Computed values

Cr2RuSb6 (space group Pbca) was studied in r2SCAN+rVV10, where its cell volume V (36 atoms) equals 829.4 Å³.

Within SevenNet-l3i5 (machine-learned potential), LaNdO3 (space group P3m1, #156) is found to have a cell volume V of 80.75 Å³ and a number of formula units Z of 1.

NbWSe4 (space group P-6m2, #187) was studied in PBE+D3(BJ), where its cell volume V (Z = 1) equals 121.9 Å³ and its volume per atom equals 20.31 Å³.

Within MACE-MPA-0 (machine-learned potential), Li7Pt2 (space group P-31m, #162) is found to have a cell volume V of 142.2 Å³ and a number of formula units Z of 1.

Within r2SCAN+rVV10, La2Fe2CoPtB4 (space group C222, #21) is found to have a cell volume V of 279.1 Å³ and a number of atoms in the cell of 20.

Within r²SCAN, K2ZnOS (space group Ima2, #46) is found to have a cell volume V of 430.6 Å³ and a number of atoms in the cell of 20.

In2Al5GaP6Sb2 (space group Cm) was studied in PET-OMAD-S (machine-learned potential), where its cell volume V equals 755.0 Å³ and its number of formula units Z equals 2.

Within PET-OMAD-S+D3(BJ) (machine-learned potential), Cd4Zn2Se3Te3 (space group Cm) is found to have a cell volume V (Z = 2) of 672.0 Å³.

Within r²SCAN, layered perovskite Sr2MoO4 (space group I4/mmm, #139) is found to have a cell volume V (14 atoms) of 198.4 Å³.

Within PET-OMat-S (machine-learned potential), HgCdTeSe (space group P4/mmm, #123) is found to have a cell volume V of 106.5 Å³ and a number of atoms in the cell of 4.

Nb8Pt (space group Fmmm) was studied in PBEsol, where its cell volume V equals 617.0 Å³ and its number of formula units Z equals 4.

ordered Mg0.5Zn0.5Se (space group P-4m2, #115) was studied in SOGGA, where its cell volume V equals 96.14 Å³ and its number of atoms in the cell equals 4.